Calculated properties

Compound & Space group & Method & Density [g/cm³] & Energy above competing phases [meV/atom] & Cohesive energy [eV/atom] & States at Fermi level [per eV per atom] \\
\hline
Sb$_8$Se$_3$ & R-3m & r2SCAN+rVV10 & 6.25 & 19 & 2.88 & 0.06 \\